Calculated properties

| Compound | Symmetry | Method | Result |
|---|---|---|---|
| Ca3Al2Si3 | Cmcm | r²SCAN | elastic constant C44 35.5 GPa; elastic constant C55 50.6 GPa; elastic constant C66 30.7 GPa |
| O12P2WZr2 | Pbcn, No. 60 | r²SCAN | elastic constant C44 49.1 GPa; elastic constant C55 30.4 GPa; elastic constant C66 30.6 GPa |
| Cu2NiS4Si | Fmm2, No. 42 | r²SCAN | elastic constant C44 38.4 GPa; elastic constant C55 56.2 GPa; elastic constant C66 20.5 GPa |
| ordered ZrTe0.5S1.5 | C2/m, No. 12 | r2SCAN+rVV10 | elastic constant C11 31.3 GPa; elastic constant C12 8.3 GPa; elastic constant C13 24.8 GPa; elastic constant C22 115 GPa; elastic constant C23 23.0 GPa; elastic constant C33 78.0 GPa |
| La6SrTe8 | Fm-3m, No. 225 | r2SCAN+rVV10 | elastic constant C11 128 GPa; elastic constant C12 11.8 GPa; elastic constant C44 14.4 GPa |
| AlAsO6Zn2 | C2/c, No. 15 | r²SCAN | elastic constant C46 7.9 GPa |
| AuGa2Y2 | C2/m, No. 12 | r²SCAN | elastic constant C46 8.7 GPa |
| AsCaSY | R3m, No. 160 | r²SCAN | elastic constant C11 129 GPa; elastic constant C12 34.3 GPa; elastic constant C13 38.7 GPa; elastic constant C33 115 GPa; elastic constant C44 51.3 GPa; elastic constant C14 8.1 GPa |
| Ba6Y2Co4O15 | P2/c | r2SCAN+U | elastic constant C11 165 GPa; elastic constant C12 59.2 GPa; elastic constant C13 68.9 GPa; elastic constant C22 163 GPa; elastic constant C23 55.3 GPa; elastic constant C33 137 GPa |
| Ca2Cu4Ga2La | C2/m, No. 12 | r²SCAN | elastic constant C11 94.4 GPa; elastic constant C12 37.9 GPa; elastic constant C13 47.0 GPa; elastic constant C22 127 GPa; elastic constant C23 54.5 GPa; elastic constant C33 97.9 GPa |
| NiPrZn | P-62m, No. 189 | r²SCAN | elastic constant C11 107 GPa; elastic constant C12 60.6 GPa; elastic constant C13 69.8 GPa; elastic constant C33 122 GPa; elastic constant C44 39.8 GPa |
| ordered Hf2.5Ti0.5In2 | P4/mmm, No. 123 | r²SCAN | elastic constant C11 195 GPa; elastic constant C12 55.8 GPa; elastic constant C13 76.1 GPa; elastic constant C33 160 GPa; elastic constant C44 81.0 GPa; elastic constant C66 23.3 GPa |
| Sr2FeGe2O7 | P21212 | r2SCAN+U | elastic constant C11 103 GPa; elastic constant C12 72.2 GPa; elastic constant C13 55.7 GPa; elastic constant C22 129 GPa; elastic constant C23 51.2 GPa; elastic constant C33 131 GPa |
| Ba2NP2Ru2 | C2/m, No. 12 | r²SCAN | elastic constant C44 51.2 GPa; elastic constant C55 41.9 GPa; elastic constant C66 49.6 GPa; elastic constant C15 -5.3 GPa; elastic constant C25 12.9 GPa; elastic constant C35 -6.2 GPa |
| V3W3B4 | Amm2 | r²SCAN | elastic constant C44 243 GPa; elastic constant C55 246 GPa; elastic constant C66 251 GPa |
| C11H8IN3O | P-1, No. 2 | r2SCAN+rVV10 | elastic constant C45 -2.5 GPa; elastic constant C46 0.7 GPa; elastic constant C56 -4.5 GPa |
| IrO12Sc6 | R-3, No. 148 | r²SCAN | elastic constant C15 11.7 GPa |
| AuSn | Fm-3m, No. 225 | r²SCAN | elastic constant C11 155 GPa; elastic constant C12 45.8 GPa; elastic constant C44 0.7 GPa |
| AsSi2Sr5 | I4/mcm, No. 140 | r²SCAN | elastic constant C11 81.6 GPa; elastic constant C12 16.6 GPa; elastic constant C13 20.5 GPa; elastic constant C33 52.7 GPa; elastic constant C44 25.0 GPa; elastic constant C66 31.3 GPa |
| Ga2LaRhSi | Imm2, No. 44 | r²SCAN | elastic constant C11 162 GPa; elastic constant C12 70.6 GPa; elastic constant C13 87.5 GPa; elastic constant C22 168 GPa; elastic constant C23 86.9 GPa; elastic constant C33 163 GPa |
| AuSbTe2 | R-3m, No. 166 | r2SCAN+rVV10 | elastic constant C11 102 GPa; elastic constant C12 51.3 GPa; elastic constant C13 61.2 GPa; elastic constant C33 92.5 GPa; elastic constant C44 32.7 GPa; elastic constant C14 11.2 GPa |
| Eu2(C2O4)(HPO3)2·4H2O | P-1, No. 2 | r²SCAN | elastic constant C24 5.1 GPa; elastic constant C25 3.6 GPa; elastic constant C26 -12.8 GPa; elastic constant C34 4.6 GPa; elastic constant C35 12.2 GPa; elastic constant C36 -2.6 GPa |
| Ca4Bi2Sb | I-42d | r2SCAN+rVV10 | elastic constant C11 80.2 GPa; elastic constant C12 20.7 GPa; elastic constant C13 22.5 GPa; elastic constant C33 71.4 GPa; elastic constant C44 13.8 GPa; elastic constant C66 18.3 GPa |
| La13Gd3O24 | C2 | r²SCAN | elastic constant C44 53.7 GPa; elastic constant C55 36.0 GPa; elastic constant C66 50.5 GPa; elastic constant C15 -0.4 GPa; elastic constant C25 -0.2 GPa; elastic constant C35 -0.5 GPa |